DFT results

Compound	Symmetry	System	Method	Frequency of the lowest Γ-point optical mode (negative values denote imaginary frequencies) [cm-1]
AuPdTi	I4mm, tetragonal	-1.5% biaxial strain in the (110) plane	PET-OMAD-S (machine-learned potential)	133.5
L12 ZrAl3	Pm-3m	-	r2SCAN meta-GGA	219.2
GaAcF6	R-3m, rhombohedral	at 12 GPa	r2SCAN meta-GGA	-115.0
BaCoBi2	Cmcm	-	PET-OMat-S (machine-learned potential)	23.40
Au3Li	P4/mmm	-	HISS	48.76
AlLiNa2I4	I4/mmm, tetragonal	-	DFT (PBEsol)	-50.54
IrTeCl	P3m1, trigonal	-	DFT-LDA	167.2
TaCoGe	P4/nmm	-	DFT (PBEsol)	93.54